B17Co83 glass by r2SCAN (remark: a learned potential made the glass; some cells are partly ordered; this method failed its lab check) -> phononic thermal conductivity kph at 300 K 1 W m⁻¹ K⁻¹
B11Fe69Si15W5 glass by r2SCAN (remark: a learned potential made the glass; this method failed its lab check) -> phononic thermal conductivity kph at 300 K 0.79 W m⁻¹ K⁻¹
B27Co34Fe39 glass by r2SCAN (remark: a learned potential made the glass; this method failed its lab check) -> phononic thermal conductivity kph at 300 K 0.87 W m⁻¹ K⁻¹
Fe66Ga10Mo7Zr17 glass by r2SCAN (remark: a learned potential made the glass; this method failed its lab check) -> phononic thermal conductivity kph at 300 K 0.71 W m⁻¹ K⁻¹
B14Co66Fe20 glass by r2SCAN (remark: a learned potential made the glass; this method failed its lab check) -> phononic thermal conductivity kph at 300 K 0.95 W m⁻¹ K⁻¹